Calculations on Fe5GaSi4 (R-3m, No. 166) with r2SCAN meta-GGA yield a volume of the unit cell (hexagonal axes, 30 atoms) of 312.0 Å³ and a volume per atom of 10.40 Å³. Calculations on ZrTaNb2N4 (P4mm, No. 99) with GGA-PBEsol yield a volume of the unit cell of 86.40 Å³ and a number of atoms in the cell of 8. With r2SCAN meta-GGA, we obtain for KGaC (P63/mmc) a volume of the unit cell of 108.0 Å³, a number of formula units Z of 2 and a volume per atom of 18.00 Å³. Calculations on Co4Ga3Ge (P4/mmm, No. 123) with HSE06 hybrid DFT (remark: doubtful) yield a volume of the unit cell (8 atoms) of 95.23 Å³.